DFT results

## TiMo3Se2Te6 [P3m1], on the lattice of ZrMo3Se2Te6
r²SCAN+rVV10 results
mean nearest-neighbour (NN) spacing: 2.683 Å
avg. NN distance at the Ti site (6 neighbors): 2.673 Å